Simulation summary

compound, space group, functional, result
Er3Co3Bi4, I-43d, GGA-PBE, unit cell volume 905.2 Å³; number of atoms in the cell 40; volume per atom 22.63 Å³
Al₃InGa₂As₆, P1, PET-OMat-S (machine-learned potential), unit cell volume 294.5 Å³; number of formula units Z 1
Ti3PdAl2, Cmmm, GGA-PBEsol, unit cell volume 184.9 Å³; number of atoms in the cell 12
Fe₂CoPdNi₄, P4/mmm, GGA-PBEsol, unit cell volume 89.59 Å³; number of atoms in the cell 8
CsAuF₆, R-3, r2SCAN+rVV10, unit cell volume (hexagonal axes) 403.0 Å³; number of formula units Z 3; volume per atom 16.79 Å³
AgMnBr₃, C2/m, r²SCAN, unit cell volume (20 atoms) 545.7 Å³; volume per atom 27.29 Å³
rock-salt ScN, -, r²SCAN, unit cell volume (Z = 4) 91.01 Å³
Zn2MnSnO6, Pc, r2SCAN+U+rVV10, unit cell volume (80 atoms) 866.4 Å³
MgScSi₆, P4/mmm, PET-OMat-S (machine-learned potential), unit cell volume 124.8 Å³; number of atoms in the cell 8; volume per atom 15.60 Å³
Ho₂Co₃Si₁₀, P4/mbm, GGA-PBE, unit cell volume 445.8 Å³; number of formula units Z 2
Ti4SiBi2, I4/mcm, MACE-MPA-0 (machine-learned potential), unit cell volume (Z = 4) 545.8 Å³
ScAu2, I4/mmm, PBE0, unit cell volume 109.9 Å³; number of atoms in the cell 6
LaNi₁₂B₆, Cmc2₁, BLYP, unit cell volume (Z = 4) 829.9 Å³
NbWN2I2, Cm, PBE+D3(BJ), unit cell volume 216.8 Å³; number of atoms in the cell 12
Cd₂Pb₂SeTe₃, Fmm2, GGA-PBEsol, unit cell volume (32 atoms) 1222 Å³
SrCuF₄, I4/mcm, r2SCAN+U+rVV10, unit cell volume (24 atoms) 333.8 Å³; volume per atom 13.91 Å³
cubic LuH₂, -, BEEF-vdW, unit cell volume 127.9 Å³; number of formula units Z 4
Sc4TiNbIn6, I4/mmm, r²SCAN, unit cell volume (Z = 2) 505.4 Å³
RhNiAl, Fmmm, GGA-PBEsol, unit cell volume (24 atoms) 354.7 Å³
GaAlS₃, Cc, GGA-PBEsol, unit cell volume (Z = 4) 426.8 Å³; volume per atom 21.34 Å³
La₂CF, P-3m1, GGA-PBEsol, unit cell volume (8 atoms) 171.0 Å³; volume per atom 21.38 Å³
NbRh, P4/mmm, GGA-PBEsol, unit cell volume (2 atoms) 30.61 Å³
BaZrPd₂Sb₂, P-3m1, r2SCAN+rVV10, unit cell volume (6 atoms) 147.3 Å³; volume per atom 24.55 Å³
Zr₆C₂O, P4₂/mnm, r²SCAN, unit cell volume (Z = 2) 301.2 Å³; volume per atom 16.73 Å³
Hf₂ZrSe₄Te₂, Cm, rev-vdW-DF2, unit cell volume 482.4 Å³; number of formula units Z 2
Au₂CuZrTe₄, I-42m, PET-MAD-S 1.6 (machine-learned potential), unit cell volume 483.7 Å³; number of atoms in the cell 16; volume per atom 30.23 Å³
PtAu₂In, I-4m2, r²SCAN, unit cell volume 140.0 Å³; number of atoms in the cell 8
InTaC₂, P6₃mc, GGA-PBEsol, unit cell volume (8 atoms) 120.5 Å³
AgSiF₆, P-1, WC, unit cell volume (Z = 1) 93.68 Å³
W2Si, Ibam, PET-OMat-S (machine-learned potential), unit cell volume 176.8 Å³; number of formula units Z 4; volume per atom 14.73 Å³
LiOsCl6, R-3, BEEF-vdW, "unit cell volume (hexagonal axes, 24 atoms) 588.7 Å³"
CaGa₂C₂, P2/m, WC, unit cell volume 73.15 Å³; number of atoms in the cell 5